Simulation summary

- MnGe7V8O32 (Fmm2): r²SCAN+U energy of formation -2.19 eV per atom
- Ag₆MgBr₈ (Fm3̄m, #225): HSE06 computed band gap 2.19 eV
- Cu2SiTe2Se (Cmc21): r²SCAN (remark: signs depend on the cell's orientation) piezoelectric strain coefficient (d15) 2.4 pC/N, piezoelectric strain coefficient (d24) 8.5 pC/N, piezoelectric strain coefficient (d31) 2.2 pC/N, piezoelectric strain coefficient (d32) -0.1 pC/N, piezoelectric strain coefficient (d33) -4.8 pC/N
- Ba₂Sn₃Sb₆ (Pnma, #62): r²SCAN+rVV10 shifted to the HSE06 gap refractive index at long wavelengths 4.79, electronic permittivity 22.9, refractive index at 589 nm 4.76, birefringence at long wavelengths 0.939, birefringence at 589 nm 0.309, onset of direct absorption at 1 per μm 0.41 eV
- Cu2AsS3 (Cmc21), (010) surface: r²SCAN surface energy 0.10 J/m²
- Ba2FeF6 (Cmce), neutral Fe vacancy, Fe-rich: r²SCAN+U (remark: Another defect let the crystal relax to a form that is 7 meV per atom lower, so the crystal is unstable at 0 K, and these numbers are for the undistorted form) defect formation energy 1.42 eV
- Sr₂LaGaO₅ (Fmmm, #69), point defect Zr_La: DD-RSH-CAM transition level above valence band (+1/-1) 4.96 eV, transition level below conduction band (+1/-1) 1.34 eV
- V₂Co₉Al (P4/mmm, #123): r²SCAN with spin–orbit coupling spin magnetisation 0.70 T
- Sc6O (P-31m): r²SCAN bulk modulus 73 GPa
- LaCuS₂(111̄) surface (P2₁/c, #14), terminated by S over Cu, from the bulk band edges: r²SCAN surface electron affinity 3.42 eV
- Y₃Ni₂Au (P4/mmm, #123): r²SCAN nearest neighbours (Y–Ni) 2.93 Å, nearest neighbours (Y–Au) 3.08 Å
- SrCdGeSe₄ (Ama2, #40): r²SCAN+rVV10 mean Bader charge (Sr) 1.55 e, mean Bader charge (Cd) 0.82 e, mean Bader charge (Ge) 1.04 e, mean Bader charge (Se) -0.85 e
- AlN (aluminium nitride), Mg_Al–S_N: r²SCAN (remark: at or just beyond a band edge in HSE06) transition level above valence band (0/-1) 5.07 eV
- BaCu₂Ga₂ (C2/c, #15): r²SCAN field gradient Vzz (Ba) -3.26 ×10²¹ V/m², field gradient's asymmetry (Ba) 0.93, quadrupole coupling size (Ba) 18.6 MHz, highest NQR line (Ba) 10.6 MHz, field gradient Vzz (Cu) 5.00 ×10²¹ V/m², field gradient's asymmetry (Cu) 0.86
- GaSnO₂F (P4mm, #99): r²SCAN field gradient Vzz (Ga) 3.91 ×10²¹ V/m², field gradient's asymmetry (Ga) 0.00, quadrupole coupling size (Ga) 16.2 MHz, highest NQR line (Ga) 8.08 MHz, field gradient Vzz (Sn) -18.7 ×10²¹ V/m², field gradient's asymmetry (Sn) 0.00
- In3PS3 (Pmn21), at 600 K: r²SCAN+rVV10 cubic forces at classical thermal displacements percent of harmonic 27, four phonon percent of heat carrying phonons scattering 42, tunnelling percent of conductivity 11
- Ti2MoCo (Fm-3m): r²SCAN interband ε2 (0.5 eV) 54, interband ε2 (0.75 eV) 55, interband ε2 (1 eV) 40, interband ε2 (1.25 eV) 44, interband ε2 (1.5 eV) 35, interband ε2 (2 eV) 28
- K2TlCrI6 (R-3): r²SCAN+U+rVV10 energy above hull 59 meV/atom, density 4.48 g/cm³, formation energy with spin-orbit coupling -0.964 eV/atom
- Na₂Ca₃Br₈ (C2/m, #12): r²SCAN+rVV10 mean electron mass 0.42 electron masses
- Be5NiTe6 (P42/mmc): r²SCAN energy of formation -0.36 eV per atom
- C₇H₆N₄NiS₂ (P2₁/c, #14): r²SCAN+rVV10 energy above hull 245 meV/atom, cohesive energy 4.90 eV/atom, density 1.70 g/cm³
- ErBi₂O₄Br (P4/mmm, #123): r²SCAN mean phonon frequency (Er) 125 cm-1, mean phonon frequency (Bi) 116 cm-1, mean phonon frequency (O) 397 cm-1, mean phonon frequency (Br) 85 cm-1
- SrPt₂Hg₃ (P6/mmm, #191), strained +1.12% in shear between [0001] and [112̄0]: PBEsol (remark: without LO-TO splitting) top optical phonon 174 cm⁻¹
- PtRuO4 (I41md): r²SCAN mean Bader basin volume (Pt) 12.3 Å³, mean Bader basin volume (Ru) 10.7 Å³, mean Bader basin volume (O) 10.3 Å³